Computed values

Nb9Ir in C2/m by r2SCAN => volume of the conventional unit cell 349.0 Å³, number of formula units Z 2, volume per atom 17.45 Å³
Sn5GeC4 in Cm by MACE-MPA-0 (machine-learned potential) => cell volume 359.1 Å³, number of formula units Z 2
chalcopyrite copper aluminum ditelluride by r2SCAN => unit cell volume (Z = 4) 438.4 Å³
Pb3HgSe4 in Pm by PBE+D3(BJ) => unit cell volume (Z = 1) 271.5 Å³
Mn6AuZnN2 in P4/mmm by LDA => volume of the unit cell 105.1 Å³, number of atoms in the cell 10, volume per atom 10.51 Å³
Ca2Fe3O7 in P21 by r2SCAN => cell volume V 307.9 Å³, number of atoms in the cell 24
Cs8As2Se in Immm by r2SCAN+rVV10 => cell volume 948.2 Å³, number of formula units Z 2
Ca2RuCuO6 in R3 by PBEsol => volume of the unit cell (hexagonal axes, Z = 3) 336.4 Å³, volume per atom 11.21 Å³
hexagonal BaTiS3 in P63/mmc by PBE => conventional cell volume (Z = 2) 234.6 Å³
Ti4AlSi4Ge3 in C2 by PW91 => unit cell volume 366.4 Å³, number of atoms in the cell 24, volume per atom 15.27 Å³
VPt in P4/mmm by MACE-MPA-0 (machine-learned potential) => unit cell volume 28.50 Å³, number of formula units Z 1
Fe(VO)2(PO4)2 in P21/c by r2SCAN+U => cell volume V 345.3 Å³, number of formula units Z 2
Zn2SiS2 in R3m by r2SCAN => volume of the conventional unit cell (hexagonal axes, Z = 12) 1186 Å³
CaCu2O2 in I41/amd by r2SCAN+U+rVV10 => unit cell volume 254.8 Å³, number of formula units Z 4
Ni (nickel) in Fm-3m by r2SCAN => unit cell volume 42.14 Å³, number of atoms in the cell 4
FeCoB in Ima2 by MACE-MPA-0 (machine-learned potential) => unit cell volume 105.5 Å³, number of formula units Z 4